DFT results

Calculations on ZnLiPS₄ in I-4 with r²SCAN+rVV10 yield a ρ of 2.79 g/cm^3, a ΔE vs. competing phases of 12 meV atom⁻¹ and a cohesive energy of 3.51 eV/atom.
Calculations on Be₂BaSi₂O₇ in Fmm2 with r2SCAN yield a ρ of 4.01 g/cm^3, a ΔE vs. competing phases of 77 meV atom⁻¹ and a cohesive energy of 6.32 eV/atom. In experiments on Be2BaSi2O7 (barylite, Pna21), the density is 4.046 g/cm³.
With r2SCAN, we obtain for YRh2 in Fd-3m a ρ of 9.28 g/cm^3, a ΔE vs. competing phases of -84 meV atom⁻¹, a cohesive energy of 5.77 eV/atom and a total density of states (TDOS) at EF of 0.48 per eV per atom.
Calculations on La3Au3Sb4 in I-43d with r²SCAN+rVV10 yield a ρ of 9.47 g/cm^3, a ΔE vs. competing phases of -71 meV atom⁻¹ and a cohesive energy of 4.62 eV/atom.
Calculations on Be₃SiB₂ in I-42d with r²SCAN+rVV10 yield a ρ of 2.48 g/cm^3, a ΔE vs. competing phases of 2 meV atom⁻¹ and a cohesive energy of 4.91 eV/atom.
Calculations on BaLiP in P4/nmm with r²SCAN+rVV10 yield a ρ of 3.99 g/cm^3, a ΔE vs. competing phases of -43 meV atom⁻¹ and a cohesive energy of 3.58 eV/atom.
With PBE, we obtain for CrCo in P4/mmm a ρ of 8.48 g/cm^3, a ΔE vs. competing phases of 38 meV atom⁻¹, a cohesive energy of 4.53 eV/atom and a total density of states (TDOS) at EF of 0.74 per eV per atom.
With r²SCAN+rVV10, we obtain for cubic perovskite NbBaO₃ a ρ of 6.76 g/cm^3, a ΔE vs. competing phases of -28 meV atom⁻¹, a cohesive energy of 6.70 eV/atom and a total density of states (TDOS) at EF of 0.25 per eV per atom.
With r²SCAN+rVV10, we obtain for Lu₅Li₄Po₈Te₂ in P-3m1 a ρ of 8.26 g/cm^3, a cohesive energy of 4.00 eV/atom and a total density of states (TDOS) at EF of 0.189 per eV per atom.
With r²SCAN+rVV10, we obtain for HgO in P6₃/mmc a ρ of 12.52 g/cm^3, a ΔE vs. competing phases of 220 meV atom⁻¹, a cohesive energy of 2.02 eV/atom and a total density of states (TDOS) at EF of 0.24 per eV per atom. In experiments on HgO (montroydite, Pnma), the density is 11.23 g/cm³ (specific gravity). In experiments on HgO (rhombic, Pnma), the cohesive energy is 2.0619 eV per atom (0 K).
With r2SCAN, we obtain for TlAu₂P₂ in Cmcm a ρ of 10.31 g/cm^3, a cohesive energy of 3.34 eV/atom and a total density of states (TDOS) at EF of 0.29 per eV per atom.
Calculations on calcite-type FeBO3 in R-3c with PBE yield a ρ of 4.15 g/cm^3, a ΔE vs. competing phases of 48 meV atom⁻¹ and a cohesive energy of 5.88 eV/atom. In the lab, it shows a density of 4.28 g/cm³ (trigonal, 298 K, X-ray density).
Calculations on BeYbSi in P4/nmm with BEEF-vdW yield a ρ of 6.74 g/cm^3 and a total density of states (TDOS) at EF of 0.43 per eV per atom.
With PBE, we obtain for Ta₄CeB₅ in Cmcm a ρ of 11.82 g/cm^3, a ΔE vs. competing phases of 16 meV atom⁻¹, a cohesive energy of 7.54 eV/atom and a total density of states (TDOS) at EF of 0.46 per eV per atom.
With r2SCAN, we obtain for wurtzite-derived Zn₂PN₃ a ρ of 5.40 g/cm^3, a ΔE vs. competing phases of -202 meV atom⁻¹ and a cohesive energy of 4.00 eV/atom.
With PBE, we obtain for MnLiF₄ in P2₁/c a ρ of 3.31 g/cm^3, a ΔE vs. competing phases of -6 meV atom⁻¹ and a cohesive energy of 4.32 eV/atom.